First-principles data

La3NiAlS7 (space group P6_3)
functional: r2SCAN meta-GGA
quadrupole coupling size (Ni): 4.68 MHz
highest NQR line (Ni): 2.34 MHz
field gradient Vzz (Al): -0.34 ×10²¹ V/m²
field gradient's asymmetry (Al): 0.00
quadrupole coupling size (Al): 1.20 MHz
highest NQR line (Al): 0.361 MHz

K5PS (space group P4/mmm)
functional: r2SCAN meta-GGA
mean electron mass: 0.26 m_e